Computed values

crystal; symmetry; case; method; remark; result
monoclinic Sr₂CaWO₆; -; valence-band holes; HSE06 + spin-orbit coupling; The holes are so heavy that they may hop rather than move in bands, which the calculation assumes; highest power factor over relaxation time (300 K) 12 ×10¹⁰ W/(m K² s)
Cu2CdGeTe2S2; C2; holes; HSE06 + spin-orbit coupling; -; highest power factor over relaxation time (with a coefficient of at least 100 microvolt per K, 300 K) 5.8 ×10¹⁰ W/(m K² s)
Ba₃GeO; No. 62; valence-band holes; r²SCAN + spin-orbit coupling; The undoped crystal's own electrons and holes change the coefficient by 10 μV/K or more up to 10¹⁹ per cm³ at 600 K and up to 10²⁰ at 900 K, and the second set's often at heavier doping and lower temperature too. Those values hang on the gap, and on giving electrons and holes the same relaxation time. r2SCAN usually makes a gap too narrow. HSE06 gives these bands a gap of 0.57 eV; "highest power factor over relaxation time (300 K) 15 ×10¹⁰ W/(m K² s); highest power factor over relaxation time (600 K) 38 ×10¹⁰ W/(m K² s); highest power factor over relaxation time (900 K) 55 ×10¹⁰ W/(m K² s)"
chalcopyrite-ordered In₀.₅Ga₀.₅As; -; valence-band holes; r²SCAN + spin-orbit coupling; The undoped crystal's own electrons and holes change the coefficient by 10 μV/K or more up to 10¹⁸ per cm³ at 600 K and up to 10¹⁹ at 900 K, and the second set's often at heavier doping and lower temperature too. Those values, of which some even have their sign reversed, hang on the gap, and on giving electrons and holes the same relaxation time. r2SCAN usually makes a gap too narrow. HSE06 gives these bands a gap of 0.80 eV; "highest power factor over relaxation time (with a coefficient of at least 100 microvolt per K, 300 K) 5.8 ×10¹⁰ W/(m K² s); highest power factor over relaxation time (with a coefficient of at least 100 microvolt per K, 600 K) 27 ×10¹⁰ W/(m K² s)"
2H beta-gallium selenide; -; valence-band holes; r²SCAN + spin-orbit coupling; -; "highest power factor over relaxation time (300 K) 5.3 ×10¹⁰ W/(m K² s); highest power factor over relaxation time (600 K) 13 ×10¹⁰ W/(m K² s); highest power factor over relaxation time (900 K) 21 ×10¹⁰ W/(m K² s)"
barium selenite; No. 11; valence-band holes; r²SCAN + spin-orbit coupling; -; "highest power factor over relaxation time (300 K) 10 ×10¹⁰ W/(m K² s); highest power factor over relaxation time (600 K) 21 ×10¹⁰ W/(m K² s); highest power factor over relaxation time (900 K) 27 ×10¹⁰ W/(m K² s)"
ZnGa₄As₄S; No. 160; valence-band holes; HSE06 + spin-orbit coupling; -; "highest power factor over relaxation time (with a coefficient of at least 100 microvolt per K, 300 K) 2.4 ×10¹⁰ W/(m K² s); highest power factor over relaxation time (with a coefficient of at least 100 microvolt per K, 600 K) 8.5 ×10¹⁰ W/(m K² s); highest power factor over relaxation time (with a coefficient of at least 100 microvolt per K, 900 K) 17 ×10¹⁰ W/(m K² s)"
Ag₂HgSnTeSe₃; No. 8; valence-band holes; r²SCAN + spin-orbit coupling; The undoped crystal's own electrons and holes change the coefficient by 10 μV/K or more up to 10¹⁹ per cm³ at 300 K, up to 10²⁰ at 600 K and up to 10²⁰ at 900 K, and the second set's often at heavier doping and lower temperature too. Those values, of which some even have their sign reversed, hang on the gap, and on giving electrons and holes the same relaxation time. r2SCAN can close a real gap. HSE06 gives these bands a gap of 0.23 eV; "highest power factor over relaxation time (300 K) 9.3 ×10¹⁰ W/(m K² s); highest power factor over relaxation time (600 K) 28 ×10¹⁰ W/(m K² s); highest power factor over relaxation time (900 K) 45 ×10¹⁰ W/(m K² s)"
Ca₂MgAs₂; No. 36; valence-band holes; HSE06 + spin-orbit coupling; -; "highest power factor over relaxation time (300 K) 5.4 ×10¹⁰ W/(m K² s); highest power factor over relaxation time (600 K) 16 ×10¹⁰ W/(m K² s); highest power factor over relaxation time (900 K) 31 ×10¹⁰ W/(m K² s)"
BiScO4; Cmmm; electrons; HSE06 + spin-orbit coupling; -; "highest power factor over relaxation time (with a coefficient of at least 100 microvolt per K, 600 K) 6.3 ×10¹⁰ W/(m K² s); highest power factor over relaxation time (with a coefficient of at least 100 microvolt per K, 900 K) 12 ×10¹⁰ W/(m K² s)"
ZnC₈O₄F₄·4H₂O; No. 2; mobile electrons; r²SCAN + spin-orbit coupling; The electrons are so heavy that they may hop rather than move in bands, which the calculation assumes; "highest power factor over relaxation time (300 K) 4.3 ×10¹⁰ W/(m K² s); highest power factor over relaxation time (600 K) 3.2 ×10¹⁰ W/(m K² s); highest power factor over relaxation time (900 K) 2.3 ×10¹⁰ W/(m K² s)"
BaYCuTe₂S; No. 63; valence-band holes; HSE06 + spin-orbit coupling; -; highest power factor over relaxation time (with a coefficient of at least 100 microvolt per K, 300 K) 5.9 ×10¹⁰ W/(m K² s)
Sr₂ZnP₂; No. 36; mobile electrons; r²SCAN + spin-orbit coupling; -; "highest power factor over relaxation time (300 K) 6.7 ×10¹⁰ W/(m K² s); highest power factor over relaxation time (600 K) 19 ×10¹⁰ W/(m K² s); highest power factor over relaxation time (900 K) 34 ×10¹⁰ W/(m K² s)"
BiScO3; Pnma; electrons; r²SCAN + spin-orbit coupling; -; "highest power factor over relaxation time (300 K) 21 ×10¹⁰ W/(m K² s); highest power factor over relaxation time (600 K) 37 ×10¹⁰ W/(m K² s); highest power factor over relaxation time (900 K) 44 ×10¹⁰ W/(m K² s)"
K₂BaMo₂O₈; No. 166; valence-band holes; r²SCAN + spin-orbit coupling; The holes are so heavy that they may hop rather than move in bands, which the calculation assumes; "highest power factor over relaxation time (300 K) 8.7 ×10¹⁰ W/(m K² s); highest power factor over relaxation time (600 K) 13 ×10¹⁰ W/(m K² s); highest power factor over relaxation time (900 K) 13 ×10¹⁰ W/(m K² s)"
rhombohedral arsenic telluride; -; mobile electrons; r²SCAN + spin-orbit coupling; The undoped crystal's own electrons and holes change the coefficient by 10 μV/K or more up to 10¹⁸ per cm³ at 300 K, up to 10¹⁹ at 600 K and up to 10²⁰ at 900 K, and the second set's often at heavier doping and lower temperature too. Those values hang on the gap, and on giving electrons and holes the same relaxation time. r2SCAN usually makes a gap too narrow. HSE06 gives these bands a gap of 0.38 eV; "highest power factor over relaxation time (600 K) 72 ×10¹⁰ W/(m K² s); highest power factor over relaxation time (900 K) 140 ×10¹⁰ W/(m K² s)"
Cu₂ZnSnTe₃Se; No. 8; mobile electrons; HSE06 + spin-orbit coupling; -; "highest power factor over relaxation time (300 K) 2.9 ×10¹⁰ W/(m K² s); highest power factor over relaxation time (600 K) 10 ×10¹⁰ W/(m K² s); highest power factor over relaxation time (900 K) 20 ×10¹⁰ W/(m K² s)"
ZrSe2S; P21/m; electrons; HSE06 + spin-orbit coupling; -; highest power factor over relaxation time (with a coefficient of at least 100 microvolt per K, 600 K) 59 ×10¹⁰ W/(m K² s)
K₂P₂S₆; No. 71; mobile electrons; HSE06 + spin-orbit coupling; -; "highest power factor over relaxation time (300 K) 11 ×10¹⁰ W/(m K² s); highest power factor over relaxation time (600 K) 24 ×10¹⁰ W/(m K² s); highest power factor over relaxation time (900 K) 31 ×10¹⁰ W/(m K² s)"
Tl₂TeBr₆; No. 128; mobile electrons; HSE06 + spin-orbit coupling; -; "highest power factor over relaxation time (300 K) 7.3 ×10¹⁰ W/(m K² s); highest power factor over relaxation time (600 K) 18 ×10¹⁰ W/(m K² s); highest power factor over relaxation time (900 K) 24 ×10¹⁰ W/(m K² s)"
Ag₂CuAsO₄; No. 1; mobile electrons; HSE06 + spin-orbit coupling; -; "highest power factor over relaxation time (300 K) 3.9 ×10¹⁰ W/(m K² s); highest power factor over relaxation time (600 K) 10 ×10¹⁰ W/(m K² s); highest power factor over relaxation time (900 K) 19 ×10¹⁰ W/(m K² s)"
Li3BP2O8; P-1; holes; HSE06 + spin-orbit coupling; The holes are so heavy that they may hop rather than move in bands, which the calculation assumes; "highest power factor over relaxation time (300 K) 6.6 ×10¹⁰ W/(m K² s); highest power factor over relaxation time (600 K) 7.5 ×10¹⁰ W/(m K² s); highest power factor over relaxation time (900 K) 7.4 ×10¹⁰ W/(m K² s)"
monoclinic ruthenium tetraphosphide; -; valence-band holes; HSE06 + spin-orbit coupling; -; "highest power factor over relaxation time (300 K) 23 ×10¹⁰ W/(m K² s); highest power factor over relaxation time (600 K) 59 ×10¹⁰ W/(m K² s); highest power factor over relaxation time (900 K) 86 ×10¹⁰ W/(m K² s)"
ErAl3(BO3)4; R32; holes; HSE06; The holes are so heavy that they may hop rather than move in bands, which the calculation assumes; "highest power factor over relaxation time (300 K) 3.5 ×10¹⁰ W/(m K² s); highest power factor over relaxation time (600 K) 7.3 ×10¹⁰ W/(m K² s); highest power factor over relaxation time (900 K) 12 ×10¹⁰ W/(m K² s)"